## ordered CaGa₁.₅Al₂.₅ (space group P4̄m2)
r2SCAN results
CIELAB lightness: 82
CIE a*: 0.00
b*: -3
chroma in the CIE L*a*b* colour space: 3

## WTi₂Si₂ (space group P4/mbm)
r2SCAN results
CIELAB lightness: 76
CIE a*: -1
b*: 1
chroma in the CIE L*a*b* colour space: 2

## AgPt₇ (space group Fm3̄m)
r2SCAN results
CIELAB lightness: 89
CIE a*: 0.00
b*: 6
chroma in the CIE L*a*b* colour space: 6

## Au3Ge2 (space group Cmcm)
r2SCAN results
CIELAB lightness: 89
CIE a*: 0.00
b*: 2
chroma in the CIE L*a*b* colour space: 2

## InRhSm (space group P6̄2m)
r2SCAN results
CIELAB lightness: 76
CIE a*: -1
b*: -6
chroma in the CIE L*a*b* colour space: 6

## WNb₁₄Zr (space group Cmmm)
r2SCAN results
CIELAB lightness: 78
CIE a*: 2
b*: -2
chroma in the CIE L*a*b* colour space: 3

## ZrIr4Sn6 (space group I-42m)
r2SCAN results
CIELAB lightness: 71
CIE a*: -3
b*: -5
chroma in the CIE L*a*b* colour space: 6

## Cu₃PdY₃ (space group Imm2)
r2SCAN results
CIELAB lightness: 80
CIE a*: 6
b*: 14
chroma in the CIE L*a*b* colour space: 15

## ω-Ti
r2SCAN results
CIELAB lightness: 81
CIE a*: -1
b*: 3
chroma in the CIE L*a*b* colour space: 3

## Ga₃Mg₂Ba (space group Cmcm)
r2SCAN results
CIELAB lightness: 82
CIE a*: -2
b*: -2
chroma in the CIE L*a*b* colour space: 2

## ordered BaMg₀.₅Zn₁.₅Ge₂ (space group P4̄m2)
r2SCAN results
CIELAB lightness: 74
CIE a*: 1
b*: -6
chroma in the CIE L*a*b* colour space: 6

## ZnAg₂Ca₃ (space group Cmmm)
r2SCAN results
CIELAB lightness: 77
CIE a*: 3
b*: 4
chroma in the CIE L*a*b* colour space: 5